Simulation summary

formula  symmetry  functional  remark  result
CoRu2Ni  P3m1  r2SCAN meta-GGA  another spin order may be lower  magnetic moment per formula unit 2.46 μB
PdNi  Fd-3m  DFT (PBE)  -  net moment per formula unit 1.06 μB
Li2MgSn  P6_3/mmc  DFT (PBE)  -  total spin moment 0.00 μB/formula unit
LiZn3BO5  P1  r2SCAN meta-GGA  -  magnetic moment per formula unit 0.00 μB
Cu2Cr2PAs  P4mm  DFT-LDA  -  net magnetic moment per formula unit 0.15 μB
Na2LaBiS4  C2  HSE06+D3  -  net magnetic moment 0.00 μB per formula unit
Sc3C  P-3m1  r2SCAN+rVV10  the magnetic order is undecided  magnetic moment 0.51 μB/formula unit
Sr2LaVO6  I4/m  r2SCAN meta-GGA  -  magnetic moment 0.00 μB per formula unit
Mg6Cu7  R-3m  r2SCAN meta-GGA  -  net moment 0.00 μB/formula unit
Rb2NpW3O12  R-3m  r2SCAN+U  -  net magnetic moment 0.00 μB per formula unit
RaSn2P2  P4_2mc  r2SCAN meta-GGA  -  magnetic moment 0.00 μB per formula unit
MnSbS2Cl  Pnma  r2SCAN meta-GGA  not the ground state  total magnetic moment 5.0 μB per formula unit
Ba2SmMgN3  P2_1/m  r2SCAN+rVV10  4f moments left out  magnetic moment 0.00 μB/formula unit
Ni2Pd  P-3m1  DFT (PBE)  doubtful  net moment 0.00 μB/formula unit
Mn3Ga2O8  C2/m  r2SCAN meta-GGA  -  total spin moment 0.00 μB per formula unit
LaSnBi  Cmcm  vdW-DF-cx  -  net magnetic moment 0.00 μB/formula unit
Dy5Rh6Sn18  F-43m  r2SCAN meta-GGA  4f moments left out  magnetic moment 0.00 μB per formula unit
CaNi2As2  I4/mmm  r2SCAN meta-GGA  -  total spin moment 0.00 μB/formula unit
cubic CaZrO3  Pm-3m  r2SCAN meta-GGA  -  total spin moment per formula unit 0.00 μB
La2CoGe3  Fmmm  r2SCAN meta-GGA  -  magnetic moment 0.00 μB/formula unit
HgIn2Se3Br2  C2  r2SCAN+rVV10  -  total magnetic moment 0.00 μB/formula unit
Sc2Co3Cu4  Fmmm  DFT-LDA  other calculations of this phase find no net moment  magnetic moment per formula unit 2.75 μB
ferberite (FeWO4)  P2/c  r2SCAN meta-GGA  other calculations of this phase find no net moment  net moment 4.00 μB/formula unit
SrBi3O6  R-3  r2SCAN+rVV10  -  magnetic moment 1.0 μB per formula unit
Ca8Ag2Si  Cm  r2SCAN meta-GGA  -  magnetic moment per formula unit 0.42 μB
Ti2O  P321  r2SCAN meta-GGA  -  net moment 0.00 μB per formula unit
Fe6IrGa  R-3m  HSE06 hybrid DFT  -  total magnetic moment 18.24 μB/formula unit
(BF3)(SOClF)(CF4)2  P1  r2SCAN+D4  -  magnetic moment 0.00 μB per formula unit
KAs2F7  Imm2  r2SCAN+rVV10  -  total magnetic moment 0.00 μB per formula unit
CdTl3Bi  I4mm  r2SCAN+rVV10  -  total spin moment per formula unit 0.00 μB
Ti6RuAs  Pm-3  r2SCAN meta-GGA  the magnetic order is undecided  total spin moment 0.83 μB per formula unit
NdHfAl2  P21/m  r2SCAN meta-GGA  4f moments left out  total magnetic moment 0.00 μB/formula unit